Computed values

crystal & space group & method & remark & result \\
\hline
KMnCO3F & P-6m2 & r2SCAN+rVV10 & not the ground state & net magnetisation 5.00 μB per formula unit \\
half-Heusler MnPtSn & F-43m & r2SCAN+rVV10 & - & total spin moment per formula unit 3.9 μB \\
Tm$_2$Pd$_2$In & P4/mbm & mTASK & other calculations of this phase find no net moment & total spin moment 3.04 μB/formula unit \\
Rb2NbBr2Cl4 & I4/mmm & r2SCAN+rVV10 & - & total magnetic moment 1.00 μB per formula unit \\
V4Mn5Co & P4/m & DFT-r2SCAN & - & total spin moment 5.52 μB per formula unit \\
Ti$_2$MnFe & P4/mmm & DFT-r2SCAN & - & magnetic moment 0.67 μB/formula unit \\
HoIr & Pm-3m & DFT (LDA) & 4f moments left out & magnetic moment 0.00 μB per formula unit \\
Sr$_2$RhOsO$_6$ & I4/m & DFT-r2SCAN & - & net magnetisation 2.97 μB per formula unit \\
EuRh$_2$Sb & Cmcm & DFT-r2SCAN & the magnetic order is undecided & total spin moment 0.00 μB/formula unit \\
SrCu$_2$O$_4$ & I4$_1$/a & DFT-r2SCAN & - & net magnetisation 0.00 μB per formula unit \\
Fe$_4$B$_6$O$_{13}$ & I-42m & r2SCAN+U & - & net magnetisation 0.00 μB per formula unit \\
ZrNbGa$_4$ & Pmc2$_1$ & DFT-r2SCAN & - & net moment m per formula unit 0.00 Bohr magnetons \\
Cu$_3$Os$_4$O$_{12}$ & Im-3 & DFT-r2SCAN & the magnetic order is undecided & net magnetic moment 0.00 μB/formula unit \\
W2Ga5 & P4/mbm & DFT-r2SCAN & - & magnetic moment per formula unit 0.00 μB \\
AuBe$_8$Sn$_3$Si$_4$As$_{16}$ & I-4 & DFT-r2SCAN & - & magnetic moment 0.00 μB per formula unit \\
CaCoSi & P4/nmm & r2SCAN+rVV10 & - & total spin moment 0.00 μB per formula unit \\
HfNF & P6$_3$/mmc & DFT-r2SCAN & - & total magnetic moment 0.00 μB/formula unit \\
Gd$_3$SnC & Pm-3m & DFT-r2SCAN & - & total magnetic moment 21.86 μB/formula unit \\
Sc$_3$Ru$_2$Fe & P4/mmm & AM05 & other calculations of this phase find no net moment & total magnetic moment 1.48 μB/formula unit \\
MnRb$_{3}$H$_{5}$ & I4/mcm & r2SCAN+rVV10 & - & total spin moment per formula unit 0.00 μB \\
Sr$_2$Pt$_7$Ga$_{12}$ & P-6 & DFT-r2SCAN & - & total magnetic moment per formula unit 0.00 μB \\
Ir$_2$NiAg$_2$ & R-3m & optPBE-vdW & - & magnetic moment 0.22 μB/formula unit \\
Cs$_2$CoSe$_2$ & Ibam & DFT-PBEsol & not the ground state & total spin moment 3.0 μB/formula unit \\
Nd$_2$OsSi$_2$ & C2/m & r2SCAN+rVV10 & 4f moments left out; the magnetic order is undecided & total magnetic moment 0.33 μB per formula unit \\
FeSn$_2$F$_{11}$ & Ibam & r2SCAN+U & - & magnetic moment 0.00 μB per formula unit \\
PrIrSb & Pnma & DFT-r2SCAN & 4f moments left out & net magnetic moment 0.00 μB/formula unit \\
GaNb$_4$Te$_8$ & R3m & r2SCAN+rVV10 & - & net moment 1.00 μB/formula unit \\
Yb$_3$B$_5$O$_{12}$ & Pmna & DFT-r2SCAN & - & magnetic moment 3.0 μB per formula unit \\
Hg$_4$BeSe$_5$ & I-4 & r2SCANh & - & net moment per formula unit 0.00 μB \\
ZrTa$_2$Mn$_3$Si$_6$ & Immm & DFT-PBE & another spin order may be lower & magnetic moment per formula unit 3.44 μB \\
La2FeO2S2 & Pccm & DFT-r2SCAN & - & total magnetic moment per formula unit 0.00 μB \\
Cs$_7$Lu$_3$Ga$_4$HfO$_{16}$ & P-4 & r2SCANh & - & magnetic moment 0.00 μB/formula unit \\